DFT results

In₄N₂PAs (No. 82), -1.5% biaxial strain in the (001) plane | GGA-PBEsol | frequency of the lowest Γ-point optical mode (negative values denote imaginary frequencies) 66.25 1/cm
CaRhNiSi₂ (No. 119) | r²SCAN | frequency of the lowest Γ-point optical mode (negative values denote imaginary frequencies) 173.8 1/cm
SrBiAsO₆ (No. 149), +2.4% biaxial strain in the (0001) plane | GGA-PBEsol | frequency of the lowest Γ-point optical mode (negative values denote imaginary frequencies) 109.8 1/cm
MgAg₂SiSe₄ (No. 121) | GGA-PBEsol | frequency of the lowest Γ-point optical mode (negative values denote imaginary frequencies) 33.56 1/cm
ordered Ge₀.₅Si₀.₅O₂ (No. 113) | GGA-PBEsol | frequency of the lowest Γ-point optical mode (negative values denote imaginary frequencies) 185.5 1/cm | average high-frequency dielectric constant 3.892 | mean long-wavelength refractive index 1.973 | optical birefringence (extraordinary minus ordinary) 0.070
Cd4Hg2S3TeSe2 (Cm), -3.6% biaxial strain in the (001) plane | SG4 | frequency of the lowest Γ-point optical mode (negative values denote imaginary frequencies) 16.36 1/cm
B₂PAs (No. 115) | r²SCAN | frequency of the lowest Γ-point optical mode (negative values denote imaginary frequencies) 260.6 1/cm
monoclinic indium tantalate | r²SCAN | frequency of the lowest Γ-point optical mode (negative values denote imaginary frequencies) 108.3 1/cm | mean phonon thermal conductivity κ_ph at a temperature of 300 K 12.77 W/(m·K) | average lattice thermal conductivity of the isotopically pure crystal at 300 K 12.78 W/(m·K)
ordered In₀.₂₅Ga₀.₇₅Te₀.₅Se₀.₅ (No. 160), -1% biaxial strain in the (0001) plane | r2SCAN+D3(BJ) | frequency of the lowest Γ-point optical mode (negative values denote imaginary frequencies) 17.64 1/cm
ordered Cd₀.₂₅Hg₀.₂₅Zn₀.₅S (No. 82) | GGA-PBEsol | frequency of the lowest Γ-point optical mode (negative values denote imaginary frequencies) 47.93 1/cm
Sn₄C₃O (No. 166) | MACE-MPA-0 (machine-learned potential) | frequency of the lowest Γ-point optical mode (negative values denote imaginary frequencies) -137.5 1/cm
CuAuCdGeS3Te (P1) | MACE-MPA-0 (machine-learned potential) | frequency of the lowest Γ-point optical mode (negative values denote imaginary frequencies) 24.07 1/cm
ordered ZnS₀.₅Se₀.₂₅Te₀.₂₅ (No. 8), on the lattice of Sn4S2SeTe | r²SCAN | frequency of the lowest Γ-point optical mode (negative values denote imaginary frequencies) 37.56 1/cm
YAuSi (No. 186) | r²SCAN | frequency of the lowest Γ-point optical mode (negative values denote imaginary frequencies) 42.31 1/cm
Ti₄IrPd (No. 123) | HSE | frequency of the lowest Γ-point optical mode (negative values denote imaginary frequencies) 93.39 1/cm
AuHg₂AlS₄ (No. 121), on the lattice of AgHg2AlS4 | r²SCAN | frequency of the lowest Γ-point optical mode (negative values denote imaginary frequencies) -39.96 1/cm
Ge₃S₂SeTe₃ (No. 146) | r2SCAN+rVV10 | frequency of the lowest Γ-point optical mode (negative values denote imaginary frequencies) -67.87 1/cm
Cs₂Na₂SeIBr (No. 107) | r²SCAN | frequency of the lowest Γ-point optical mode (negative values denote imaginary frequencies) 15.43 1/cm | average high-frequency dielectric constant 2.670 | mean long-wavelength refractive index 1.634 | optical birefringence (extraordinary minus ordinary) -0.004
Sc₆As₅Se (No. 12) | GGA-PBEsol | frequency of the lowest Γ-point optical mode (negative values denote imaginary frequencies) 114.6 1/cm
Ti₄AuC₂S (No. 187) | GGA-PBEsol | frequency of the lowest Γ-point optical mode (negative values denote imaginary frequencies) 63.07 1/cm | basal-plane ρ_e-ph at 300 K 56.13 μΩ cm | phonon-induced electrical resistivity in the c direction at 300 K 71.69 μΩ cm | electron-phonon interaction constant lambda 0.738 | electronic MFP λ_e (T = 300 K) 3.503 nm
ordered Sn₀.₅Ge₀.₂Si₀.₃ (No. 44), -0.8% biaxial strain in the (100) plane | r²SCAN | frequency of the lowest Γ-point optical mode (negative values denote imaginary frequencies) 32.50 1/cm
MgHfPt₄Zn₂ (No. 123) | MACE-MPA-0 (machine-learned potential) | frequency of the lowest Γ-point optical mode (negative values denote imaginary frequencies) -37.81 1/cm
BaCdF₄ (No. 36), on the lattice of BaMgF4 | GGA-PBEsol | frequency of the lowest Γ-point optical mode (negative values denote imaginary frequencies) 44.96 1/cm | average high-frequency dielectric constant 2.722 | mean long-wavelength refractive index 1.650
B2 rhodium aluminide (No. 221), +2% uniaxial strain along [110] | vdW-DF-cx | frequency of the lowest Γ-point optical mode (negative values denote imaginary frequencies) 272.7 1/cm